DFT results

Formula, Space group, Functional, Result
RbNaPbF6, #149, DFT-r2SCAN, F 2p PDOS per atom integrated over occupied states 5.6; DOS-weighted average of E − E_VBM over occupied F 2p states -0.68 eV
Sc4Pd5Pt4, I4/m, DFT-r2SCAN, Sc 3d PDOS per atom integrated over occupied states 1.7; EF-referenced center of mass of the occupied Sc 3d partial DOS -2.92 eV; Pd 4d PDOS per atom integrated over occupied states 9.3; EF-referenced center of mass of the occupied Pd 4d partial DOS -3.31 eV; Pt 5d PDOS per atom integrated over occupied states 9.0; EF-referenced center of mass of the occupied Pt 5d partial DOS -3.16 eV
Ag8AuZn2, #12, DFT-r2SCAN, Ag 4d PDOS per atom integrated over occupied states 9.9; EF-referenced center of mass of the occupied Ag 4d partial DOS -4.92 eV; Au 5d PDOS per atom integrated over occupied states 9.8; EF-referenced center of mass of the occupied Au 5d partial DOS -4.66 eV; Zn 3d PDOS per atom integrated over occupied states 10; EF-referenced center of mass of the occupied Zn 3d partial DOS -7.69 eV
cubic Laves phase ScIr2, -, DFT-r2SCAN, Sc 3d PDOS per atom integrated over occupied states 1.8; EF-referenced center of mass of the occupied Sc 3d partial DOS -2.61 eV; Ir 5d PDOS per atom integrated over occupied states 8.0; EF-referenced center of mass of the occupied Ir 5d partial DOS -3.34 eV
UIr2Ge2, #129, DFT-r2SCAN, Ge 4s PDOS per atom integrated over occupied states 1.3; EF-referenced center of mass of the occupied Ge 4s partial DOS -9.60 eV; Ge 4p PDOS per atom integrated over occupied states 2.7; EF-referenced center of mass of the occupied Ge 4p partial DOS -4.12 eV
CaIn2As, #38, r2SCAN+rVV10, In 5s PDOS per atom integrated over occupied states 1.3; EF-referenced center of mass of the occupied In 5s partial DOS -5.18 eV; In 5p PDOS per atom integrated over occupied states 1.9; As 4s PDOS per atom integrated over occupied states 1.7; EF-referenced center of mass of the occupied As 4s partial DOS -10.77 eV; As 4p PDOS per atom integrated over occupied states 4.2
La4O, #221, r2SCAN+rVV10, La 5d PDOS per atom integrated over occupied states 2.1; EF-referenced center of mass of the occupied La 5d partial DOS -1.00 eV; La 4f PDOS per atom integrated over occupied states 0.1; EF-referenced center of mass of the occupied La 4f partial DOS -1.36 eV; O 2p PDOS per atom integrated over occupied states 4.7; EF-referenced center of mass of the occupied O 2p partial DOS -4.70 eV
La4Zn2Al, #166, DFT-r2SCAN, Al 3p PDOS per atom integrated over occupied states 2.1; EF-referenced center of mass of the occupied Al 3p partial DOS -1.43 eV
Cu3Ag2Ga8, #10, DFT-r2SCAN, Cu 3d PDOS per atom integrated over occupied states 9.7; EF-referenced center of mass of the occupied Cu 3d partial DOS -3.76 eV; Ag 4d PDOS per atom integrated over occupied states 9.7; EF-referenced center of mass of the occupied Ag 4d partial DOS -5.56 eV; Ga 4s PDOS per atom integrated over occupied states 1.2; EF-referenced center of mass of the occupied Ga 4s partial DOS -6.38 eV
Mo2RhIr5, #38, DFT-r2SCAN, Mo 4d PDOS per atom integrated over occupied states 5.1; EF-referenced center of mass of the occupied Mo 4d partial DOS -3.72 eV; Rh 4d PDOS per atom integrated over occupied states 8.1; EF-referenced center of mass of the occupied Rh 4d partial DOS -3.64 eV; Ir 5d PDOS per atom integrated over occupied states 7.8; EF-referenced center of mass of the occupied Ir 5d partial DOS -4.06 eV
CsNaCeCl6, #163, r2SCAN+rVV10, Cs 5p PDOS per atom integrated over occupied states 6.0; DOS-weighted average of E − E_VBM over occupied Cs 5p states -5.41 eV; Ce 5d PDOS per atom integrated over occupied states 2.0; Ce 4f PDOS per atom integrated over occupied states 0.9; DOS-weighted average of E − E_VBM over occupied Ce 4f states -0.49 eV; Cl 3p PDOS per atom integrated over occupied states 5.5
CdC4O4·2H2O, #14, r2SCAN+rVV10, O 2p PDOS per atom integrated over occupied states 4.9; DOS-weighted average of E − E_VBM over occupied O 2p states -4.78 eV